{"formula": "Li2CaAsP", "sg": "I4mm", "case": "on the lattice of Li2BaAsP", "xc": "r2SCAN", "computed band gap [eV]": 0.00}
{"formula": "Ag₂ZnSnTeS₃", "sg": "#8", "case": "conduction-band electrons", "xc": "r²SCAN + spin-orbit coupling", "remark": "The undoped crystal's own electrons and holes change the coefficient by 10 μV/K or more up to 10¹⁸ per cm³ at 600 K and up to 10¹⁹ at 900 K, and the second set's often at heavier doping and lower temperature too. Those values hang on the gap, and on giving electrons and holes the same relaxation time. r2SCAN usually makes a gap too narrow. HSE06 gives these bands a gap of 0.89 eV", "highest power factor over relaxation time (300 K) [×10¹⁰ W/(m K² s)]": 2.6, "highest power factor over relaxation time (600 K) [×10¹⁰ W/(m K² s)]": 9.3, "highest power factor over relaxation time (900 K) [×10¹⁰ W/(m K² s)]": 19}
{"formula": "LaSm₃N₄", "sg": "#221", "case": "-3.6% uniaxial strain along [110]", "xc": "HISS", "net magnetic moment [μB/atom]": 1.88}
{"formula": "Hf₃CBi", "sg": "#63", "case": "(010) slab", "xc": "r2SCAN", "work function [eV]": 4.14}